DFT results

Ca2 Ni3 O8 in C2/m, no. 12 by AMSET without the carriers' screening of phonons (r2SCAN's bands fitted to HSE06's, with spin-orbit coupling) → POP share of the total electron scattering rate at 600 K (pure crystal) 94 %, best-to-worst-axis S²σ ratio at 600 K from AMSET, at the electron concentration that maximizes the best-axis S²σ 10.4, n-type PF_max at 600 K (AMSET, best axis) 15.6 μW/(cm K²), AMSET n-type conductivity at 600 K for n = 10¹⁹ cm⁻³ 5 S/cm, AMSET carrier mobility at an n-type doping level of 10¹⁹ cm⁻³ and T = 600 K 3 cm2/V·s